Simulation summary

When Zn4Pt2Ba in #139 is calculated with vdW-DF-cx, the density of states within about 0.2 eV of the Fermi energy is 0.397 states/eV per atom.
When CeS2Br2 in #12 is calculated with r²SCAN+rVV10, the calculated E_g (monolayer) is 0.81 eV and the calculated smallest direct gap of the isolated layer is 0.82 eV.
We ran the Bethe-Salpeter equation (on r²SCAN's bands) on NbTl3Se4 in #217 and found that its Bethe-Salpeter binding energy E_b of the first singlet exciton is 0.135 eV, its lowest bright exciton oscillator strength for optimally polarised light is 0.5 per nm³, its first bright exciton's total oscillator strength is 0.47 per nm³, its energy difference ΔE between the first non-dark singlet state and the lowest singlet state is 0.000 meV and its E(first bright exciton) − E(S_1) is 0.000 meV.
We ran r²SCAN+U on FrCrSe2O8 in #148 and found that its opposite-spin valence band edge below the VBM is 0.96 eV and its energy of the other spin channel's band edge above the conduction band minimum is 0.29 eV.
When NiY6I10 in #2 is calculated with r²SCAN+rVV10, the hole mass m_h at 18° off the b-axis is 0.98 mₑ, the effective hole mass along a direction tilted 28° from the normal to the b–c plane is 2.3 mₑ and the effective hole mass along a direction tilted 9° from the normal to the a–b plane is 7.6 mₑ.
When Ca4ZnO5 in C2/m is calculated with r²SCAN, averaged at 300 K, over all directions, the ⟨m_h*⟩ is 2.74 mₑ.
We ran DFT (PBEsol) on Ca4As2HBr in #166 and found that its mean atomic volume is 24.5 Å³/atom.
We ran DFT (PBEsol) on Sn substituting for Sb in Al2AsSb in #166 (site fraction 1/13) and found that its energy of substitution is 0.17 eV.
We ran DFT (r2SCAN) on Zn3Cu3Ni5 in #1 (remark: metallic, and in good metals electrons carry most of the heat) and found that its Pugh ratio (K/G) is 2.68, its longitudinal wave velocity is 5.37 km/s, its S-wave velocity V_S is 2.68 km/s, its average sound speed v_avg is 3.01 km/s, its T_Debye is 398 K and its minimum phonon thermal conductivity is 1.2 W/m-K.
We ran r²SCAN with HSE06 band edges on the HfSi2/Si (001) contact, with B segregated at the interface (remark: this method failed its lab check) and found that its E_c − E_F at the interface is 0.43 eV and its E_F − E_v at the interface is 0.69 eV.
We ran DFT (PBEsol) on Hg2Mg in #139 and found that its crystallographic density D_x is 11.16 g/cm3, its ΔE vs. competing phases is -16 meV/atom and its N(E_F) is 0.25 per eV per atom.
We ran DFT (PBEsol) on HgGa2PbCl4 in C2/m and found that its min. optical phonon freq. at Γ (imag. as negative) is -26.24 1/cm.
We ran DFT (r2SCAN) on TiHfMgO5 in #36 and found that its lattice parameter along the a axis is 3.862 Å, its lattice parameter b is 9.996 Å, its lattice parameter c is 10.14 Å, its crystallographic density D_x is 5.611 g/cm3, its mean NN distance is 1.944 Å and its average nearest-neighbor distance around Mg (CN = 6) is 2.108 Å.
We ran DFT (r2SCAN) on Ca5V3O14 in #176 and found that its number of electrons in occupied 3d states per V atom is 3.0, its band center ε_3d − E_F of occupied V states is -4.46 eV, its number of electrons in occupied 2p states per O atom is 4.9 and its band center ε_2p − E_F of occupied O states is -3.44 eV.
When RhMnTeO6 in #163 (temp. 600 K) is calculated with r²SCAN+U (remark: metallic, and in good metals electrons carry most of the heat; the lattice part leaves out scattering by electrons, so may be too high), the κ_L along a in a single 100 nm grain is 4.6 W/m-K, the single-grain lattice thermal conductivity κ_l (b axis, 100 nm grain) is 4.6 W/m-K and the single-grain lattice thermal conductivity κ_l (c axis, 100 nm grain) is 2.2 W/m-K.
We ran DFT (r2SCAN) on Sn3Pd2Ca2 in #12 and found that its elastic constant C44 is 50.5 GPa, its elastic constant C55 is 26.9 GPa, its elastic constant C66 is 25.2 GPa, its elastic constant C15 is 4.0 GPa, its elastic constant C25 is 3.7 GPa and its elastic constant C35 is 7.8 GPa.
When Sn3O4 in P21/c is calculated with DFT (LDA), the min. optical phonon freq. at Γ (imag. as negative) is 79.58 1/cm.
When SnPdRuMg in #216 is calculated with DFT (r2SCAN), the optical dielectric constant (real part, 633 nm) is -3.4 and the imaginary part of the relative permittivity at 633 nm is 14.
We ran PET-OMAD-S (machine-learned potential) on HgP2 in #33 (remark: without LO-TO splitting) and found that its top zone-centre optical mode is 455 1/cm.
When PaThO4 in #166 is calculated with hybrid DFT (HSE06), the calculated minimum direct band gap is 1.57 eV.
When Sc4GeTe3 in #221 (+2% equibiaxial strain in (001)) is calculated with DFT (LDA), the density of states within about 0.2 eV of the Fermi energy is 0.451 states/eV per atom, the E_strained − E_unstrained is 10.71 meV/atom and the average in-plane normal stress (+ tensile, − compressive) is 3.742 GPa.
We ran WC on In2AgSr in #160 and found that its heat of formation is -0.32 eV atom⁻¹.
When Sb5AlN3P3 in #156 (same cell size and shape as In5AlN3P3) is calculated with DFT (PBEsol), the calculated bandgap is 0.00 eV.
When PtIrSr6Ba2 in #225 is calculated with DFT (r2SCAN), the CIE L* is 76, the a* value is -9, the CIELAB b* is 3 and the C* value in CIELAB color space is 9.
When GaZn2Ti in #123 is calculated with DFT (r2SCAN) (remark: metallic, and in good metals electrons carry most of the heat), the electronic thermal conductivity from the Wiedemann–Franz law at 300 K is 69 W/m-K, the Pugh ratio (K/G) is 1.51, the longitudinal wave velocity is 5.61 km/s, the S-wave velocity V_S is 3.33 km/s, the average sound speed v_avg is 3.69 km/s, the T_Debye is 449 K and the minimum phonon thermal conductivity is 1.1 W/m-K.
When Mo2Ni3Au3 in Pmmn is calculated with DFT (r2SCAN), the density of states within about 0.4 eV of the Fermi energy is 1.057 states/eV per atom.
We ran r²SCAN+rVV10 with HSE06 band edges on P-4m2 InGaP2(100) [zincblende (110)] on C2/c ZrMo2O8(001) and found that its valence band offset ΔE_v (positive if lower in ZrMo2O8) is 3.44 eV and its conduction band offset ΔE_c (positive if lower in ZrMo2O8) is 0.888 eV.
When Ni2Ir3Fe in #65 is calculated with DFT (r2SCAN), the longitudinal sound speed in the polycrystalline material is 5.197 km/s, the shear sound speed (polycrystalline) is 2.795 km/s and the Debye temperature (elastic) is 398.2 K.
When L-Mg2NF (temp. 600 K) is calculated with DFT (r2SCAN), the lattice heat conductivity is 6.6 W/m-K, the lattice contribution to thermal conductivity in the isotopically pure limit is 6.7 W/m-K, the phonon thermal conductivity for a grain size of 100 nm is 4.6 W/m-K, the lattice thermal diffusivity α_L is 1.9 mm²/s, the volumetric heat capacity at constant volume is 3.53 MJ/(m³ K) and the heat-capacity-weighted anharmonic linewidth-to-frequency ratio in percent is 5.3.
When Ga5NiCo4 in #123 is calculated with DFT (r2SCAN), the net magnetization is 0.00 μB per atom.
We ran r²SCAN+rVV10 on C11H11ClNO5Re in Pc and found that its Bader partial charge averaged over N sites is -1.35 e, its Bader partial charge averaged over H sites is 0.08 e, its Bader partial charge averaged over Re sites is 1.55 e, its Bader partial charge averaged over C sites is 0.50 e, its Bader partial charge averaged over O sites is -1.18 e and its Bader partial charge averaged over Cl sites is -0.68 e.
When Hg2SiTe4 in #121 is calculated with hybrid DFT (HSE06), the calculated minimum direct band gap is 1.46 eV, the calculated band gap with SOC is 1.16 eV and the calculated lowest direct energy gap with spin–orbit effects is 1.16 eV.